DFT results

crystal  space group  method  result
Hf3Ge2  Cmmm  r2SCAN  cell volume V 193.2 Å³; number of formula units Z 2; volume per atom 19.32 Å³
HP₃Sr₅  No. 193  r2SCAN+rVV10  cell volume V 461.2 Å³; number of formula units Z 2
cobalt manganese sulfide CoMn₅S₄  No. 25  r2SCAN  cell volume V (30 atoms) 572.1 Å³; volume per atom 19.07 Å³
aluminum tin bromide Al₂SnBr₆  No. 146  HSE06+D3  cell volume V (hexagonal axes) 952.5 Å³; number of atoms in the cell 27
Br₆HfHg₃Se₂  No. 14  r2SCAN  cell volume V 742.6 Å³; number of atoms in the cell 24; volume per atom 30.94 Å³
La₂O₃Te  No. 71  r2SCAN+rVV10  cell volume V (Z = 2) 221.8 Å³; volume per atom 18.48 Å³
yttrium scandium gallium nitride Y₂ScGaN₄  No. 12  PBEsol  cell volume V 400.7 Å³; number of formula units Z 4
Y2PbTe  R-3m  r2SCAN+rVV10  cell volume V (hexagonal axes) 362.4 Å³; number of formula units Z 3